DFT results

formula  space group  case  method  result
Ta7Nb5  Cmmm  -  r²SCAN  states at the Fermi level 1.33 per eV per atom
orthorhombic PtGe (110) surface  -  d_slab = 9.4 Å  r²SCAN  surface energy 1.33 J/m2
Ba6RhPt2Au  R3  -  r²SCAN  elastic constant (C11) 37.8 GPa; elastic constant (C12) 20.1 GPa; elastic constant (C13) 19.3 GPa; elastic constant (C33) 38.5 GPa; elastic constant (C44) 12.6 GPa; elastic constant (C14) -1.0 GPa
Pt2InSn  Pmmn  -  r²SCAN  states at the Fermi level 0.34 per eV per atom